According to r2SCAN+rVV10, Sr$_3$SnI$_2$ in C2/m, monoclinic has an energy above competing phases of 22 meV/atom.
At the r2SCAN+rVV10 level, Na$_2$Sn$_2$Se$_3$ in I2$_1$3, cubic (remark: with spin-orbit coupling) shows an energy above competing phases of 41 meV/atom.